First-principles data

We ran DFT (r2SCAN) on a carbon–chlorine defect pair (C_{Al}–Cl_{O}) in alpha-aluminum oxide (remark: C_Al–Cl_O(-2) can rearrange into a lower defect; C_Al–Cl_O(-2) has rearranged away from the named sites; C_Al–Cl_O can rearrange into a lower defect) and found that its metastable transition level above valence band (-1/-2) is 4.52 eV.